First-principles data

[GGA-PBE] Os2TiSi (No. 225): density = 13.77 g/cm³, energy above competing phases = -19 meV/atom, cohesive energy = 7.27 eV/atom, states at Fermi level = 0.04 per eV per atom